DFT results

revPBE predicts that half-Heusler MnNiSb (F-43m) has a longitudinal wave velocity vl of 4.74 km/s, a transverse sound velocity of 2.54 km/s and a Debye temp. of 325 K. Experimentally, MnNiSb (F-43m) has a Debye temperature of 312 K (bulk, from wave vector dependent scattering, inelastic neutron scattering).